{"formula": "CaRu₄B₄", "sg": "P4₂/n, #86", "xc": "PBEsol", "volume of the conventional unit cell (Z = 2) [Å³]": 218.5}